F7 Pb1 Rb3 (Cm) by DFT (r2SCAN) -> Vzz at the Pb nucleus 7.40 ×10²¹ V/m², asymmetry parameter of the electric field gradient at Pb 0.61
Cs2 Mg1 S4 Zn2 (C2/m) by r2SCAN+rVV10 -> Vzz at the Cs nucleus -9.78 ×10²¹ V/m², asymmetry parameter of the electric field gradient at Cs 0.35, Cs quadrupolar coupling magnitude 0.811 MHz, highest-frequency Cs NQR line 0.172 MHz, Vzz at the Mg nucleus 2.50 ×10²¹ V/m², asymmetry parameter of the electric field gradient at Mg 0.16
Ir1 Ni1 Ti4 (P4/mmm) by DFT (r2SCAN) -> Vzz at the Ni nucleus -1.61 ×10²¹ V/m², asymmetry parameter of the electric field gradient at Ni 0.00, Ni quadrupolar coupling magnitude 6.32 MHz, highest-frequency Ni NQR line 3.16 MHz
Al3 La2 Mn1 (R3̄m) by DFT (r2SCAN) -> Vzz at the La nucleus 10.8 ×10²¹ V/m², asymmetry parameter of the electric field gradient at La 0.00, La quadrupolar coupling magnitude 53.9 MHz, highest-frequency La NQR line 11.5 MHz, Vzz at the Mn nucleus -0.41 ×10²¹ V/m², asymmetry parameter of the electric field gradient at Mn 0.00
Ac3 K4 Pu1 S8 (R3̄m) by r2SCAN+rVV10 -> Vzz at the Ac nucleus 15.6 ×10²¹ V/m², asymmetry parameter of the electric field gradient at Ac 0.35
LaTiPd6 (P4/mmm) by DFT (r2SCAN) -> Vzz at the La nucleus -1.12 ×10²¹ V/m², asymmetry parameter of the electric field gradient at La 0.00, La quadrupolar coupling magnitude 5.58 MHz, highest-frequency La NQR line 1.19 MHz, Vzz at the Ti nucleus -1.03 ×10²¹ V/m², asymmetry parameter of the electric field gradient at Ti 0.00
Nb1 Pd1 Pt1 Ru1 (Pmmm) by DFT (r2SCAN) -> Vzz at the Nb nucleus -1.48 ×10²¹ V/m², Nb quadrupolar coupling magnitude 11.5 MHz, highest-frequency Nb NQR line 1.91 MHz, Vzz at the Ru nucleus -4.33 ×10²¹ V/m², asymmetry parameter of the electric field gradient at Ru 0.60
Br8 Cd1 Li3 Tl3 (R3̄m) by r2SCAN+rVV10 -> Vzz at the Cd nucleus 1.29 ×10²¹ V/m², asymmetry parameter of the electric field gradient at Cd 0.00
Hf1 S1 Te1 (C2/m) by r2SCAN+rVV10 -> Vzz at the Te nucleus -4.18 ×10²¹ V/m², asymmetry parameter of the electric field gradient at Te 0.69, Vzz at the S nucleus -1.48 ×10²¹ V/m², asymmetry parameter of the electric field gradient at S 0.56, S quadrupolar coupling magnitude 2.48 MHz, highest-frequency S NQR line 1.30 MHz
YPd3As2 (P-3m1) by DFT (r2SCAN) -> Vzz at the Y nucleus -0.54 ×10²¹ V/m², asymmetry parameter of the electric field gradient at Y 0.00, Vzz at the As nucleus 1.21 ×10²¹ V/m², asymmetry parameter of the electric field gradient at As 0.00, As quadrupolar coupling magnitude 9.11 MHz, highest-frequency As NQR line 4.56 MHz
Tl2CuCdCl5 (Cmc21) by r2SCAN+rVV10 -> Vzz at the Cu nucleus 7.66 ×10²¹ V/m², asymmetry parameter of the electric field gradient at Cu 0.16, Cu quadrupolar coupling magnitude 40.8 MHz, highest-frequency Cu NQR line 20.5 MHz, Vzz at the Cd nucleus 2.69 ×10²¹ V/m², asymmetry parameter of the electric field gradient at Cd 0.32
Ca3Al3TaSi2O14 (P321) by DFT (r2SCAN) -> Vzz at the Ca nucleus -1.61 ×10²¹ V/m², asymmetry parameter of the electric field gradient at Ca 0.51, Ca quadrupolar coupling magnitude 1.58 MHz, highest-frequency Ca NQR line 0.330 MHz, Vzz at the Al nucleus -1.91 ×10²¹ V/m², asymmetry parameter of the electric field gradient at Al 0.01
Ag1 Nb1 O6 Te1 (P3̄1c) by DFT (r2SCAN) -> Vzz at the Ag nucleus 0.25 ×10²¹ V/m², asymmetry parameter of the electric field gradient at Ag 0.00, Vzz at the Nb nucleus 6.68 ×10²¹ V/m², asymmetry parameter of the electric field gradient at Nb 0.00, Nb quadrupolar coupling magnitude 51.7 MHz, highest-frequency Nb NQR line 8.62 MHz
Ca4PdAu2 (R-3m) by DFT (r2SCAN) -> Vzz at the Pd nucleus -1.15 ×10²¹ V/m², asymmetry parameter of the electric field gradient at Pd 0.00, Pd quadrupolar coupling magnitude 18.4 MHz, highest-frequency Pd NQR line 5.53 MHz
In1 Ru5 Zr4 (P4/mmm) by DFT (r2SCAN) -> Vzz at the In nucleus -6.29 ×10²¹ V/m², asymmetry parameter of the electric field gradient at In 0.00, In quadrupolar coupling magnitude 117 MHz, highest-frequency In NQR line 19.6 MHz
Gd2 I2 Sb1 (P3̄m1) by r2SCAN+rVV10 -> Vzz at the Gd nucleus -0.43 ×10²¹ V/m², asymmetry parameter of the electric field gradient at Gd 0.00, Gd quadrupolar coupling magnitude 13.2 MHz, highest-frequency Gd NQR line 6.59 MHz, Vzz at the Sb nucleus 1.06 ×10²¹ V/m², asymmetry parameter of the electric field gradient at Sb 0.00
C₇H₁₂O₁₀SZn (Cc) by r2SCAN+rVV10 -> Vzz at the Zn nucleus 3.38 ×10²¹ V/m², asymmetry parameter of the electric field gradient at Zn 0.24, Zn quadrupolar coupling magnitude 9.96 MHz, highest-frequency Zn NQR line 2.96 MHz, Vzz at the S nucleus -3.01 ×10²¹ V/m², asymmetry parameter of the electric field gradient at S 0.13
LuCuAs2 (P4/nmm) by DFT (r2SCAN) -> Vzz at the Lu nucleus 3.12 ×10²¹ V/m², asymmetry parameter of the electric field gradient at Lu 0.00, Lu quadrupolar coupling magnitude 264 MHz, highest-frequency Lu NQR line 56.5 MHz, Vzz at the Cu nucleus 1.05 ×10²¹ V/m², asymmetry parameter of the electric field gradient at Cu 0.00
P2 Pd4 Sb1 Sr1 (P4/mmm) by DFT (r2SCAN) -> Vzz at the Sr nucleus -2.13 ×10²¹ V/m², asymmetry parameter of the electric field gradient at Sr 0.00, Sr quadrupolar coupling magnitude 15.7 MHz, highest-frequency Sr NQR line 2.61 MHz, Vzz at the Sb nucleus 6.89 ×10²¹ V/m², asymmetry parameter of the electric field gradient at Sb 0.00
Na3Ca2AmO6 (C2/m) by DFT (r2SCAN) -> Vzz at the Ca nucleus 2.42 ×10²¹ V/m², asymmetry parameter of the electric field gradient at Ca 0.12, Ca quadrupolar coupling magnitude 2.39 MHz, highest-frequency Ca NQR line 0.511 MHz
C6 F1 N2 O1 S4 (Cmc2₁) by r2SCAN+rVV10 -> Vzz at the O nucleus -15.8 ×10²¹ V/m², asymmetry parameter of the electric field gradient at O 0.16, O quadrupolar coupling magnitude 9.75 MHz, highest-frequency O NQR line 2.91 MHz, Vzz at the F nucleus 27.8 ×10²¹ V/m², asymmetry parameter of the electric field gradient at F 0.13
C12H4Br4O2 (P21/c) by r2SCAN+rVV10 -> Vzz at the O nucleus -17.9 ×10²¹ V/m², asymmetry parameter of the electric field gradient at O 0.17, O quadrupolar coupling magnitude 11.1 MHz, highest-frequency O NQR line 3.31 MHz
Co2 Ho1 In1 (Pmma) by DFT (r2SCAN) -> Vzz at the In nucleus 5.03 ×10²¹ V/m², asymmetry parameter of the electric field gradient at In 0.25, In quadrupolar coupling magnitude 93.9 MHz, highest-frequency In NQR line 15.6 MHz
Mg1 P1 Ru1 (Pnma) by DFT (r2SCAN) -> Vzz at the Mg nucleus -1.08 ×10²¹ V/m², asymmetry parameter of the electric field gradient at Mg 0.10, Mg quadrupolar coupling magnitude 5.18 MHz, highest-frequency Mg NQR line 1.55 MHz, Vzz at the Ru nucleus -2.73 ×10²¹ V/m², asymmetry parameter of the electric field gradient at Ru 0.62
Co2 Ta1 Ti1 (P4/mmm) by DFT (r2SCAN) -> Vzz at the Ti nucleus -1.09 ×10²¹ V/m², asymmetry parameter of the electric field gradient at Ti 0.00, Ti quadrupolar coupling magnitude 6.51 MHz, highest-frequency Ti NQR line 1.40 MHz, Vzz at the Ta nucleus 5.02 ×10²¹ V/m², asymmetry parameter of the electric field gradient at Ta 0.00
Sn1 Zn5 Zr6 (Immm) by DFT (r2SCAN) -> Vzz at the Sn nucleus -10.9 ×10²¹ V/m², asymmetry parameter of the electric field gradient at Sn 0.21
Ag2AuSn (I-4m2) by DFT (r2SCAN) -> Vzz at the Sn nucleus 4.21 ×10²¹ V/m², asymmetry parameter of the electric field gradient at Sn 0.00
KCdZnF6 (P312) by DFT (r2SCAN) -> Vzz at the K nucleus -0.63 ×10²¹ V/m², asymmetry parameter of the electric field gradient at K 0.00, K quadrupolar coupling magnitude 0.926 MHz, highest-frequency K NQR line 0.463 MHz, Vzz at the Cd nucleus 5.87 ×10²¹ V/m², asymmetry parameter of the electric field gradient at Cd 0.00
Cr1 Ga1 Zn2 (P4/mmm) by DFT (r2SCAN) -> Vzz at the Cr nucleus -0.77 ×10²¹ V/m², asymmetry parameter of the electric field gradient at Cr 0.79, Cr quadrupolar coupling magnitude 2.80 MHz, highest-frequency Cr NQR line 1.54 MHz, Vzz at the Zn nucleus 2.31 ×10²¹ V/m², asymmetry parameter of the electric field gradient at Zn 0.37
Ba3 Li1 O6 Sb1 (R3̄c) by DFT (r2SCAN) -> Vzz at the O nucleus 7.06 ×10²¹ V/m², asymmetry parameter of the electric field gradient at O 0.04, O quadrupolar coupling magnitude 4.37 MHz, highest-frequency O NQR line 1.31 MHz
Ca2Sc2Bi2S (I4/mmm) by r2SCAN+rVV10 -> Vzz at the S nucleus 3.00 ×10²¹ V/m², asymmetry parameter of the electric field gradient at S 0.00, S quadrupolar coupling magnitude 5.04 MHz, highest-frequency S NQR line 2.52 MHz
Eu1 O8 P2 Si1 (C2/m) by DFT (r2SCAN) -> Vzz at the P nucleus -2.81 ×10²¹ V/m², asymmetry parameter of the electric field gradient at P 0.01